Simulation summary

According to SevenNet-l3i5 (machine-learned potential), tetragonal CrFeCuIn (space group P4mm) (remark: not the ground state) has a unit cell volume (4 atoms) of 58.01 Å³.
According to r²SCAN, tetragonal Co₄Ga (space group I4/m) has a unit cell volume (10 atoms) of 113.9 Å³.
At the PBEsol level, B1 RbF shows a unit cell volume (8 atoms) of 176.5 Å³.
At the r²SCAN level, tetragonal YVSe₄ (space group I4₁/a) shows a unit cell volume (24 atoms) of 604.2 Å³.
At the r²SCAN level, YAgO2 (space group R-3m) shows a unit cell volume (hexagonal axes) of 170.8 Å³ and a number of formula units Z of 3.
At the MACE-MPA-0+D3(BJ) (machine-learned potential) level, monoclinic Y₂Sc₃GaN₆ (space group Cm) shows a unit cell volume of 290.9 Å³ and a number of formula units Z of 2.
According to PBE, AlB2-type NbB₂ has a unit cell volume (Z = 1) of 27.99 Å³.
At the r2SCAN+rVV10 level, monoclinic Ba₂ScIn₃O₈ (space group P2₁/c) shows a unit cell volume (Z = 4) of 776.2 Å³ and a volume per atom of 13.86 Å³.
At the GFN1-xTB (tight binding) level, chlorargyrite (AgCl) shows a unit cell volume of 173.7 Å³, a number of formula units Z of 4 and a volume per atom of 21.72 Å³.
According to r2SCAN+U, trigonal CuBe₃AlO₅ (space group P3m1) has a unit cell volume (Z = 1) of 80.10 Å³.
At the PET-OMat-S (machine-learned potential) level, TiNi2Al3 (space group P-3m1) shows a unit cell volume of 83.47 Å³ and a number of formula units Z of 1.
According to r2SCAN+rVV10, tetragonal Sr₂Ti₂Sb₂OF₂ (space group I4/mmm) has a unit cell volume of 348.9 Å³ and a number of formula units Z of 2.
According to rev-vdW-DF2, cubic ZrPd₃ (space group Pm3̄m) has a unit cell volume (4 atoms) of 64.28 Å³.
At the HSE06 level, orthorhombic ordered In₀.₈Ga₀.₂P (space group Cmc2₁) shows a unit cell volume of 981.6 Å³ and a number of atoms in the cell of 40.
At the SevenNet-l3i5+D3(BJ) (machine-learned potential) level, orthorhombic MgLaScO₄ (space group Aem2) shows a unit cell volume of 355.1 Å³ and a number of formula units Z of 4.
At the PBE level, cubic SrSnO3 (space group Pm-3m) shows a unit cell volume of 70.32 Å³ and a number of atoms in the cell of 5.
According to PET-OMat-S (machine-learned potential), trigonal ordered Al₀.₂₅Ga₀.₇₅N (space group P3m1) has a unit cell volume (8 atoms) of 91.76 Å³ and a volume per atom of 11.47 Å³.
According to r2SCAN+U+rVV10, SrCrO2 (space group Cmcm) has a unit cell volume (Z = 4) of 232.8 Å³.
At the EAM (force field) level, monoclinic CoAgNi₆ (space group P2/m) shows a unit cell volume of 94.85 Å³, a number of atoms in the cell of 8 and a volume per atom of 11.86 Å³.
At the SevenNet-0 (machine-learned potential) level, orthorhombic ScHfAu₄Si₂ (space group Amm2) (remark: doubtful: it relaxed to a cell whose proportions differ from the given one's by over 8%) shows a unit cell volume of 282.4 Å³ and a number of atoms in the cell of 16.
At the PET-MAD-S 1.6+D3(BJ) (machine-learned potential) level, Cs4MgCdSn2 (space group C2/m) shows a unit cell volume of 733.5 Å³ and a number of atoms in the cell of 16.
At the rev-vdW-DF2 level, orthorhombic Mo₃SnTe₈ (space group Pmm2) shows a unit cell volume of 326.0 Å³, a number of formula units Z of 1 and a volume per atom of 27.17 Å³.
According to r²SCAN, Bi2AsN (space group P4/mmm) has a unit cell volume of 88.65 Å³, a number of atoms in the cell of 4 and a volume per atom of 22.16 Å³.
According to HSE06, orthorhombic Cs₂Cu₂SnSe₄ (space group C222) has a unit cell volume of 523.8 Å³, a number of formula units Z of 2 and a volume per atom of 29.10 Å³.
According to r²SCAN, monoclinic Fe₅Co₃ (space group C2/m) has a unit cell volume of 183.4 Å³, a number of atoms in the cell of 16 and a volume per atom of 11.46 Å³.
At the r2SCAN+rVV10 level, hexagonal Mn₃VTe₄ (space group P6₃/mmc) shows a unit cell volume of 380.6 Å³ and a number of formula units Z of 2.
According to HSEsol, triclinic PbBi₂MgTi₂O₉ (space group P1) has a unit cell volume of 195.8 Å³ and a number of atoms in the cell of 15.
At the r2SCAN+SOC level, rhombohedral K₄CdP₂ (space group R3̄m) shows a unit cell volume (hexagonal axes, 21 atoms) of 757.6 Å³.
At the PBE level, trigonal AuAlSe₂ (space group P3m1) (remark: doubtful) shows a unit cell volume (Z = 1) of 106.6 Å³.
According to vdW-DF2, α-PdSn₂ has a unit cell volume of 1223 Å³ and a number of atoms in the cell of 48.
According to HSE06, cubic Cs₃BiO₃ (space group P2₁3) has a unit cell volume (28 atoms) of 815.6 Å³.
At the r²SCAN level, monoclinic ZnTa₂O₅ (space group C2/c) shows a unit cell volume (Z = 4) of 371.8 Å³.